[r2SCAN+rVV10] Au2Sn3S4 (space group R-3m), (10-11) surface (remark: perhaps lowered by a distortion): E_surf = 0.26 J m⁻²
[r²SCAN] (01-15)-oriented Mn2Ti4Hf surface (space group R-3m, rhombohedral): E_surf = 1.84 J m⁻²
[r²SCAN] (01-18)-oriented Ga3Ni2Li2 surface (space group R3m, rhombohedral), nonmagnetic calculation: E_surf = 0.84 J m⁻²
[r²SCAN] (01-12)-oriented corundum-type V2O3 surface (space group R-3c, rhombohedral): E_surf = 1.38 J m⁻²
[r²SCAN] Ba3Ca4H12Br2 (space group P-6), (12-31) surface: E_surf = 0.47 J m⁻²
[r2SCAN+rVV10] (22-1)-oriented Be2HgTe3 surface (space group Cc, monoclinic): E_surf = 0.54 J m⁻²
[r²SCAN] (110)-oriented Al8Mn4Yb surface (space group I4/mmm, tetragonal), half a plane of Mn termination above 2 Al: E_surf = 1.74 J m⁻²
[r²SCAN] (210)-oriented Rh2SrO4 surface (space group Pnma, orthorhombic): E_surf = 1.82 J m⁻²
[r²SCAN] (001)-oriented Al2Cu3Ag2 surface (space group C2/m, monoclinic), 6.9-Å-thick slab: E_surf = 1.12 J m⁻²
[r²SCAN] (0001)-oriented Mg3B17N14 surface (space group P-6m2, hexagonal): E_surf = 0.06 J m⁻²
[r²SCAN] (103)-oriented Zn3Ni4Fe surface (space group P4/mmm, tetragonal): E_surf = 1.88 J m⁻²
[HSE] (010)-oriented Bi2O3 surface (space group Pbcn, orthorhombic), 5.2-Å-thick slab: E_surf = 0.19 J m⁻²
[r²SCAN] (011)-oriented In2Fe3Mn4 surface (space group P-1, triclinic): E_surf = 1.37 J m⁻²
[r²SCAN] GdVO4 (space group I41/amd), (310) surface: E_surf = 0.77 J m⁻²
[r2SCAN+D3(BJ)] (110)-oriented AlSb surface (space group P4_2/mnm, tetragonal), 13.3-Å-thick slab: E_surf = 0.78 J m⁻²
[r²SCAN] (10-11)-oriented Fe7Mn6 surface (space group R-3m, rhombohedral): E_surf = 2.15 J m⁻²
[r2SCAN+U+rVV10] NiFe2O4 (space group P4122), (110) surface: E_surf = 1.72 J m⁻²
[PET-OMAD-S+D3(BJ) (machine-learned potential)] Hg2SiS4 (space group I-42m), (100) surface, 8.7 Å film: E_surf = 0.47 J m⁻²
[r²SCAN] (001)-oriented VScN surface (space group P4/nmm, tetragonal): E_surf = 1.61 J m⁻²
[r2SCAN+rVV10] (33-1)-oriented CdHg2Te3 surface (space group Cc, monoclinic): E_surf = 0.30 J m⁻²
[r²SCAN] Zr8Ta3SbO26 (space group P1), (2-11) surface (remark: may be polar): E_surf = 1.34 J m⁻²
[r2SCAN+rVV10] (001)-oriented FeS2O8 surface (space group C2/m, monoclinic), O termination above S (remark: The electron affinity lies outside the usual range, so it may be wrong): E_surf = 0.15 J m⁻²
[r²SCAN] ZrWMn (space group Imma), (011) surface: E_surf = 2.52 J m⁻²
[r²SCAN] (110)-oriented Ir4Lu5Ge10 surface (space group P4/mbm, tetragonal): E_surf = 1.26 J m⁻²
[r2SCAN+SOC] (010)-oriented InLa2 surface (space group Pnma, orthorhombic), 8.3-Å-thick slab (remark: doubtful: it includes the strain energy of another functional's geometry): E_surf = 0.81 J m⁻²
[r2SCAN+rVV10] InAsTe3 (space group R3m), (0001) surface: E_surf = 0.18 J m⁻²
[r2SCAN+U] (011)-oriented V3SrO7 surface (space group Pmmn, orthorhombic), 2 O termination above Sr: E_surf = 0.93 J m⁻²
[r²SCAN] (01-18)-oriented Nb3ZrC4 surface (space group R-3m, rhombohedral), Nb3ZrC4 termination above Nb3ZrC4: E_surf = 1.60 J m⁻²
[r²SCAN] (105)-oriented Zn3Sr2As2O2 surface (space group I4/mmm, tetragonal) (remark: may be polar): E_surf = 0.88 J m⁻²
[r²SCAN] (331)-oriented L21 AlMnCu2 surface: E_surf = 1.73 J m⁻²
[r²SCAN] (110)-oriented NiRb2O2 surface (space group I4/mmm, tetragonal): E_surf = 0.21 J m⁻²
[r2SCAN+U] Li2MnSiO4 (space group Pmn21), (010) surface, ending in Li2O2 over MnSiO: E_surf = 0.57 J m⁻²